Simulation summary

Crystal; Symmetry; System; Theory; Result
InAt3; C2/m; sheet, 1 layer; r2SCAN+D3(BJ); cleaving energy 0.20 J m⁻²
Ca2Ru2O7; Ima2; -; r²SCAN; "maximum local spin magnetic moment μ_spin within a sphere 1.49 Bohr magnetons; stabilization energy of the best altermagnetic state over the best competing magnetic state -4.8 meV per magnetic atom"